At the r2SCAN+U+rVV10 level, orthorhombic Cs2MoBr5Cl in No. 42 shows a unit cell volume of 1193 Å³, a number of atoms in the cell of 36 and a volume per atom of 33.15 Å³.